First-principles data

Within DFT (r2SCAN), Ti7MoN8 (Amm2) is found to have a unit cell volume (128 atoms) of 1222 Å³.
Within DFT (PBE), Sr2Be2SbAs3 (Imm2) is found to have a cell volume (16 atoms) of 358.1 Å³.
Mo20FeSi42 (Immm) was studied in DFT (r2SCAN), where its volume of the conventional unit cell equals 1676 Å³ and its number of formula units Z equals 2.
CdCl2-type NiI2 was studied in r2SCAN+rVV10, where its volume of the conventional unit cell (hexagonal axes) equals 263.2 Å³ and its number of atoms in the cell equals 9.
Ca3Ag (Pm-3m) was studied in DFT (LDA), where its volume of the unit cell equals 116.9 Å³, its number of atoms in the cell equals 4 and its volume per atom equals 29.22 Å³.
Within DFT (PBEsol), HfGeO4 (P-4m2) is found to have a cell volume (6 atoms) of 62.33 Å³.
Within DFT (PBEsol), Sc4Cu2ZnAl (R-3m) is found to have a unit cell volume (hexagonal axes) of 422.5 Å³ and a number of formula units Z of 3.
Within DFT (r2SCAN), Cu4O3 (I41/amd) (remark: in a magnetic state that probably isn't this functional's lowest, since another run in it finds one of lower formation energy) is found to have a unit cell volume of 334.3 Å³ and a number of formula units Z of 4.
Na2PtSe3 (C2/m) was studied in DFT (r2SCAN), where its unit cell volume equals 532.1 Å³, its number of atoms in the cell equals 24 and its volume per atom equals 22.17 Å³.
Within DFT (r2SCAN), Pt3Sb2 (Ibam) is found to have a unit-cell volume of 386.2 Å³ and a number of formula units Z of 4.
Sb2As2Te3 (P-3m1) was studied in r2SCAN+rVV10, where its volume of the unit cell (Z = 1) equals 212.5 Å³.
Within hybrid DFT (HSE06), MgZnGe (F-43m) is found to have a volume of the conventional unit cell of 226.6 Å³ and a number of atoms in the cell of 12.
MoCo (Pm-3m) was studied in SevenNet-0 (machine-learned potential) (remark: not the ground state), where its unit cell volume (Z = 1) equals 26.81 Å³.
Within DFT (r2SCAN), CaNiOTe (P21/m) is found to have a conventional cell volume of 147.7 Å³ and a number of formula units Z of 2.
Within DFT (PBEsol), CaAu2 (Imma) is found to have a unit cell volume (12 atoms) of 260.7 Å³.
Within DFT (r2SCAN), TiCo3Ga2 (P4/mmm) is found to have a cell volume V (6 atoms) of 73.32 Å³ and a volume per atom of 12.22 Å³.
Pd5Sn (C2) was studied in mBEEF, where its unit cell volume equals 184.9 Å³ and its number of atoms in the cell equals 12.
AgTi5 (P-6m2) was studied in PET-MAD-S 1.6 (machine-learned potential), where its unit cell volume (6 atoms) equals 104.0 Å³.
Within DFT (r2SCAN), Mg(BF4)Br (C2/c) is found to have a conventional cell volume of 429.0 Å³ and a number of atoms in the cell of 28.
Within DFT (r2SCAN), NaClF2 (P63/mmc) is found to have a unit cell volume (Z = 2) of 132.2 Å³.
Ni5Ir10Au3 (P-3m1) was studied in DFT (r2SCAN), where its cell volume V equals 500.4 Å³ and its number of formula units Z equals 2.
Within PET-OMat-S (machine-learned potential), MnP2 (P6/mmm) (remark: not the ground state) is found to have a volume of the conventional unit cell (3 atoms) of 41.48 Å³ and a volume per atom of 13.83 Å³.
Within DFT (r2SCAN), MnFe3Te4 (Cm) is found to have a unit cell volume (16 atoms) of 433.3 Å³.
Within DFT (r2SCAN), Mn3Fe (P1) is found to have a cell volume of 270.8 Å³, a number of atoms in the cell of 20 and a volume per atom of 13.54 Å³.